We ran r2SCAN+rVV10 on 1T-LiTiSe2 and found that its volume of the conventional unit cell (Z = 1) is 74.00 Å³ and its volume per atom is 18.50 Å³. When FeNi2GaN (space group #123) is calculated with r2SCAN meta-GGA, the volume of the conventional unit cell is 53.35 Å³ and the number of atoms in the cell is 5. We ran PET-MAD-S 1.6 (machine-learned potential) on Rb2SrSn2Se4 (space group #12) and found that its volume of the conventional unit cell (Z = 2) is 600.8 Å³ and its volume per atom is 33.38 Å³. When Cs2KSc3Hf2S10 (space group Cm) is calculated with r2SCAN+rVV10, the volume of the conventional unit cell is 2871 Å³ and the number of formula units Z is 6. When Al2PAs (space group #156) is calculated with DFT (PBE), the volume of the conventional unit cell (4 atoms) is 88.62 Å³. When CaZr2Pb2 (space group #129) is calculated with DFT (PBEsol), the volume of the conventional unit cell (10 atoms) is 278.1 Å³. We ran AM05 on Ti5VC3N3 (space group #156) and found that its volume of the conventional unit cell is 113.0 Å³ and its number of atoms in the cell is 12. When Heusler LuCu2In is calculated with PET-OMAD-S (machine-learned potential), the volume of the conventional unit cell (16 atoms) is 271.2 Å³.